Simulation summary

| Formula | Space group | System | Functional | Remark | Result | lab value |
|---|---|---|---|---|---|---|
| PdSb2S4 | P21/c | - | HSE06 with spin–orbit coupling | - | undoped conductivity over relaxation time (best conducting, 900 K) 0.0025 ×10¹⁸ per Ω m s; undoped conductivity over relaxation time (second, 900 K) 0.0020 ×10¹⁸ per Ω m s; undoped conductivity over relaxation time (third, 900 K) 0.0012 ×10¹⁸ per Ω m s | - |
| Mg2CuGaSe4 | I-42m | +1.6% uniaxial strain along [110] | r2SCAN meta-GGA | - | mean transverse strain -0.486 % | - |
| Na4LiPa3Se8 | R-3m | - | HSE06 hybrid DFT | - | calculated gap of one spin 2.86 eV | - |
| Ag7Au3In2 | Cmmm | - | r2SCAN meta-GGA | - | formation energy 0.0 eV/atom | - |
| K2LiEuCl6 | Fm-3m | - | r²SCAN+rVV10 | - | energy above hull 73 meV/atom; cohesive energy 3.64 eV/atom; density 2.76 g/cm³ | - |
| C8H12O2 | P-1 | - | r²SCAN+rVV10 | - | calculated band gap 5.5 eV | - |
| Ti5Si3(10-10)/Si2N2O(110) interface | - | - | r²SCAN+rVV10 | this method failed a lab check: work of separation | work of separation 2.89 J/m² | - |
| PrRh2P2 | P4/nmm | - | r2SCAN meta-GGA | - | mean Bader charge (Pr) 1.63 e; mean Bader charge (Rh) -0.38 e; mean Bader charge (P) -0.43 e | - |
| Mo3Cu | Pm-3n | - | EAM (force field) | - | lowest optical phonon at the zone centre (negative if imaginary) 141.7 cm⁻¹ | - |
| Ba3Ta2O7 | I4/mmm | - | r2SCAN meta-GGA | - | permittivity at 633 nm (ε1) -0.49; permittivity at 633 nm (ε2) 0.34 | - |
| Sr3Zn2P4 | C2/m | - | r²SCAN with spin–orbit coupling | The undoped crystal's own electrons and holes change the coefficient by 10 μV/K or more up to 10²⁰ per cm³ at 300 K, up to 10²⁰ at 600 K and up to 10²⁰ at 900 K, and the second set's often at heavier doping and lower temperature too. Those values, of which some even have their sign reversed, hang on the overlap, and on giving electrons and holes the same relaxation time. r2SCAN can close a real gap. HSE06 gives these bands a gap of 0.26 eV | undoped Seebeck coefficient with scattering by density of states (300 K) 17 μV/K; undoped Seebeck coefficient with scattering by density of states (600 K) 3 μV/K; undoped Seebeck coefficient with scattering by density of states (900 K) -6 μV/K | - |
| YPdAl4Ge2 | R-3m | - | r2SCAN meta-GGA | - | bulk modulus 92 GPa | - |
| SrNiP2O7 | P2_1/c | - | HSE06 hybrid DFT | - | sizes of the largest moments within atomic spheres (Ni) 1.72 μB | - |
| Ba2IrCu | R3m | - | r²SCAN+rVV10 | - | states at Fermi level with spin-orbit coupling 0.41 per eV per atom | - |
| Cu3Au-type ZrPt3 | - | - | DFT (PBEsol) | - | lattice constant a 3.992 Å; density 17.65 g/cm³; mean distance to the nearest neighbour 2.823 Å | a = 3.99 Å |
| Ti3AlN(110)/tetragonal HfO2(100) stack, coincidence cell 2 | - | - | r²SCAN+rVV10 with HSE06 band edges | this method failed a lab check: a barrier's change between two metals on one substrate | electron barrier 1.64 eV; hole barrier 4.66 eV | - |
| CaZnOS | P6_3mc | - | SCAN | - | lattice constant a 3.741 Å; lattice constant c 11.293 Å | a = 3.755 Å (hexagonal) |
| MgAu on AlN(0001) | - | - | r2SCAN meta-GGA | - | interface energy 1.80 J/m² | - |
| Mg2Au8In | Immm | - | r2SCAN meta-GGA | - | resistivity times mean free path along worst axis 21.5 ×10⁻¹⁶ Ω m² | - |
| MnCoCuZn | F-43m | - | r2SCAN meta-GGA | - | nearest neighbours (Co–Zn) 2.52 Å; nearest neighbours (Mn–Co) 2.52 Å; nearest neighbours (Mn–Cu) 2.52 Å | - |
| Mg2Ag6In | P4_2/mnm | - | r2SCAN meta-GGA | - | mean interband ε2 from 800 to 2500 nm 32 | - |
| CaIr4Ge2 | P4_2/mnm | - | r2SCAN meta-GGA | - | permittivity at 633 nm (ε1) 8.6; permittivity at 633 nm (ε2) 24 | - |
| BaCl2·H2O | Pnma | interstitial H, in the growth that favours it most | r²SCAN with HSE06 band edges | - | formation energy with Fermi level in mid gap 1.96 eV | - |
| ordered InSe0.25S0.75 | Cm | +0.5% isotropic strain within the (100) plane | DFT-LDA | - | volume 26 Å³/atom | - |